{"formula": "G-phase Ta6Co16Si7", "xc": "r2SCAN", "ε_misfit on AlN(0001) (best match with symmetry retained) [%]": 21, "minimum coincidence cell area A_min on AlN(0001) for misfit up to 2% [Å²]": 159, "misfit strain for the best simple symmetry-preserving match to AlN(0001) [%]": 21, "epitaxial strain on AlN(0001) (best simple match) [%]": 21.0}